Computed values

When BeHgS2 (I-42d, no. 122) is calculated with r²SCAN, the hole mass (harmonic mean over directions) is 0.534 m_e.

We ran r2SCAN with HSE06 band edges on a Hg-site vacancy (VHg) in Cu2HgGeSeS3 (Cm, no. 8) (growth conditions giving the lowest defect formation energy) and found that its formation energy with Fermi level at valence band top (charge 0) is 1.81 eV, its formation energy with Fermi level at valence band top (charge -1) is 1.95 eV and its formation energy with Fermi level at valence band top (charge -2) is 2.12 eV.

When BaMnBiF (P4/nmm) is calculated with r2SCAN+rVV10, the shear modulus is 25.4 GPa, the Young's modulus is 64.2 GPa, the Poisson ratio is 0.26, the density is 6.96 g/cm³, the hydrostatic bulk modulus is 44.2 GPa and the universal anisotropy index is 0.98.

We ran r2SCAN+rVV10 on PdPtSi2S6 (Cm) and found that its lattice constant a is 14.03 Å, its lattice constant b is 3.418 Å, its lattice constant c is 9.136 Å, its density is 4.397 g/cm³, its mean distance to the nearest neighbour is 2.179 Å and its β of the conventional cell is 108.6 °.

When Eu4OI6 (P63mc, no. 186) is calculated with r2SCAN+rVV10 shifted to the HSE06 gap, the onset of direct absorption at 1 per μm is 3.24 eV, the theoretical onset above band gap is 0.04 eV, the onset of direct absorption at 10 per μm is 3.44 eV, the direct absorption at 589 nm is 0.00 per μm and the efficiency of an ideal solar cell 0.5 μm thick by direct absorption is 2.6 %.

When MnIrCuGa (F-43m) is calculated with r²SCAN, the interband ε2 (3 eV) is 12 and the interband ε2 (5 eV) is 9.0.

When MgO (Ibam, no. 72) (at a temperature of 600 K) is calculated with r²SCAN, the lattice thermal conductivity (a) is 11 W/(m K), the lattice thermal conductivity (b) is 12 W/(m K) and the lattice thermal conductivity (c) is 31 W/(m K).

We ran r²SCAN on PbBeGeO4 (Cm) and found that its mean Bader charge (Pb) is 1.44 e, its mean Bader charge (Be) is 1.76 e, its mean Bader charge (Ge) is 2.49 e and its mean Bader charge (O) is -1.42 e.

When Rb3KFe2O8 (P-3m1) is calculated with r2SCAN+U shifted to the HSE06 gap, the refractive index at long wavelengths is 1.85, the electronic permittivity is 3.44, the refractive index at 589 nm is 1.93, the birefringence at long wavelengths is 0.061, the birefringence at 589 nm is 0.070 and the Abbe number is 15.

When YNiCu2 (Cmcm, no. 63) is calculated with r²SCAN, the resistivity times mean free path along worst axis is 34.9 ×10⁻¹⁶ Ω m².

We ran r²SCAN on YCuAg (C2/m, no. 12) and found that its absorption of a small sphere in water (400 to 700 nm) is 25 μm²/μm³ and its absorption of a small sphere in water (700 to 1350 nm) is 5.5 μm²/μm³.

We ran r²SCAN on a (1 0 0)-oriented surface of Gd3Co2Ge4 (C2/m, no. 12) (terminated by a half layer of Gd over Ge) and found that its work function is 2.9 eV.

We ran r²SCAN on Y3CoGe2 (Pnma, no. 62) and found that its mean Bader basin volume (Y) is 17.3 Å³, its mean Bader basin volume (Co) is 19.4 Å³ and its mean Bader basin volume (Ge) is 31.2 Å³.

When Eu incorporated on the Sr sublattice (EuSr) in BaSr2MgSi2O8 (P-3m1, no. 164) is calculated with HSE, the transition level above valence band (+1/0) is 2.61 eV and the transition level below conduction band (+1/0) is 4.05 eV.

We ran HSE on C5HN7 (P21/c, no. 14) and found that its theoretical least direct gap is 3.70 eV and its theoretical band gap with spin-orbit coupling is 3.69 eV.

When Bi2MgO6 (P42/mnm, no. 136) is calculated with r²SCAN, the lattice thermal conductivity along a at 300 K by the Boltzmann equation in r2SCAN is 13.26 W/(m K), the lattice thermal conductivity along b at 300 K by the Boltzmann equation in r2SCAN is 13.26 W/(m K), the lattice thermal conductivity along c at 300 K by the Boltzmann equation in r2SCAN is 13.79 W/(m K), the free path beyond which half of the heat is carried at 300 K by the Boltzmann equation in r2SCAN is 73.9 nm, the mean lattice thermal conductivity with one isotope of each element at 300 K by the Boltzmann equation in r2SCAN is 13.48 W/(m K) and the share of the heat-carrying phonons' scattering that is by four-phonon collisions at 300 K by the Boltzmann equation in r2SCAN is 4.9 %.

When interstitial H (H(i)) in ZnTi(BO3)2 (P21/c, no. 14) is calculated with r2SCAN with HSE06 band edges (remark: further charges may be stable), the emission width at 300 K (hole capture at charge 0) is 0.70 eV.

When VMnGa (I4mm, no. 107) is calculated with r²SCAN, the theoretical band gap is 0.0 eV.

We ran r²SCAN on TlCuF5 (C2/c, no. 15) and found that its electron mass (at 5° from c) is 5.2 m_e, its electron mass (along b) is 14 m_e and its electron mass (at 5° from the normal to the bc plane) is 27 m_e.

When VPd6Ag5 (Cmmm, no. 65) is calculated with r²SCAN, the volume is 16 Å³/atom.

When Rb4NbInP4 (I222) (temperature: 900, bands: hse06, carriers: holes, doping: 19) is calculated with phonons at Γ and the response to a field (r2SCAN), the static permittivity, as AMSET was given it is 9.3 and the polar phonon's effective energy is 19 meV.

When cubic BAs (F-43m) is calculated with HSE, the highest phonon at Γ with LO-TO splitting is 721 cm⁻¹ and the LO phonon at Γ is 721 cm⁻¹. As measured, it has a zone-centre LO phonon of 714 cm⁻¹ (zinc blende, Raman scattering).

When BaCaSn2O6 (Pmn21, no. 31) is calculated with r²SCAN, the electronic permittivity is 4.18, the ionic permittivity is 12.4, the refractive index is 2.04, the birefringence is 0.008, the reflectance below the gap is 0.118 and the electronic polarisability is 16.4 Å³ per formula unit.

When a (1 1 0)-oriented surface of Sc4PdIn3 (P4/mmm, no. 123) (d_slab = 11.6 Å) is calculated with GGA-PBEsol, the density of states within about 0.2 eV of the Fermi level is 0.841 states/eV per atom.

We ran GGA-PBEsol on YbMn2Pb2 (I4/mmm) (remark: not the ground state) and found that its volume is 21 Å³/atom.

When MnSnF6 (P312) is calculated with r2SCAN+U, the nearest neighbours (Sn–F) is 1.98 Å and the nearest neighbours (Mn–F) is 2.12 Å.

When a (0 0 1)-oriented surface of MoFe2B4 (Immm, no. 71) (terminated by Fe over B) is calculated with r²SCAN, the moment within spheres of topmost atoms (Fe) is 2.28 μB.

When GaAl3P3Sb (Cm, no. 8) (pressurized to 2 GPa) is calculated with GFN1-xTB (tight binding), the lowest optical phonon at the zone centre (negative if imaginary) is 22.21 cm⁻¹.

We ran HSE06+SOC on valence-band holes in Ca4SbPO (I4mm, no. 107) and found that its Seebeck coefficient at 900 K (doping 1e+18 per cm³) is 625 μV/K, its Seebeck coefficient at 900 K (doping 1e+19 per cm³) is 429 μV/K, its Seebeck coefficient at 900 K (doping 1e+20 per cm³) is 247 μV/K and its Seebeck coefficient at 900 K (doping 1e+21 per cm³) is 113 μV/K.

When cubic Yb4As3 is calculated with r2SCAN+rVV10, the magnetisation is 0.069 T and the spin polarisation at Fermi level is -98 %.

We ran r2SCAN+rVV10 on C12H13NO3S (P21) and found that its mean Bader basin volume (C) is 9.2 Å³, its mean Bader basin volume (H) is 6.3 Å³, its mean Bader basin volume (O) is 16.9 Å³, its mean Bader basin volume (N) is 14.1 Å³ and its mean Bader basin volume (S) is 26.6 Å³.

We ran r2SCAN+rVV10 on LuMgCuAs2 (P3m1, no. 156) and found that its density is 6.97 g/cm³, its energy above competing phases is 31 meV/atom and its cohesive energy is 4.25 eV/atom.